(100) O$_{3}$TiTl$_{2}$ surface (Pnma), t$_{film}$ = 18.9 Å
functional: r2SCAN meta-GGA
surface electron affinity: 2.61 eV

(11$\bar{2}$0) MgPb$_{4}$S$_{2}$Se$_{3}$ surface (R3m), t$_{film}$ = 6.2 Å
functional: DFT (PBEsol)
remark: doubtful: the cells may differ in a second way, such as a distortion that only some of them made, so their differences needn't come from the stated change
surface electron affinity: 4.13 eV

(10$\bar{1}$4) NASICON-type AgO$_{12}$P$_{3}$Sn$_{2}$ surface, O-terminated, with O and Sn beneath, from the bulk band edges
functional: HSE06 hybrid DFT
surface electron affinity: 3.99 eV

(010) NO$_{3}$PSr$_{2}$ surface (Pnma), O-terminated, with Sr$_{2}$PON beneath, from the bulk band edges
functional: HSE06 hybrid DFT
surface electron affinity: 0.37 eV

RhF3 (R-3c), (10-11) surface, ending in half a plane of Rh over F, from the bulk band edges
functional: HSE06 hybrid DFT
surface electron affinity: 4.50 eV

(001) Ag$_{2}$AlF$_{7}$Zn surface (Imma), F-terminated, with 2 F beneath, from the bulk band edges
functional: r2SCAN meta-GGA
surface electron affinity: 4.80 eV

(02$\bar{2}$1) EuO$_{6}$RhSr$_{3}$ surface (R$\bar{3}$c), O-terminated, with SrEuO (out of SrEuO$_{2}$) and O beneath, from the bulk band edges
functional: r2SCAN meta-GGA
surface electron affinity: 2.87 eV

(101) AgFSSr surface (P4/nmm), Sr-terminated, with AgF beneath, from the bulk band edges
functional: r2SCAN meta-GGA
surface electron affinity: 1.79 eV